With r²SCAN, we obtain for Lu2ReB6 [Pbam] a cell volume (36 atoms) of 370.1 Å³ and a volume per atom of 10.28 Å³.

Calculations on VSiC2 [P3m1] with GGA-PBEsol yield a unit cell volume (8 atoms) of 86.78 Å³ and a volume per atom of 10.85 Å³.